DFT results

trigonal Ti2Ir3Al (P-3m1, no. 164); r2SCAN; magnetic moment: 1.76 μB per formula unit
PtP2S7 (C2); rev-vdW-DF2; magnetic moment: 0.00 μB per formula unit
TbIn4Te5 (R-3m); r2SCAN+rVV10 (remark: 4f moments left out); magnetic moment: 0.00 μB per formula unit
LaCr2SiGeC (P4mm); HSE06 (remark: another spin order may be lower); magnetic moment: 4.17 μB per formula unit